Simulation summary

Task: estimate the r2SCAN result for Tl2GaCrO6 in No. 12.
Answer: unit-cell volume (Z = 2) 223.8 Å³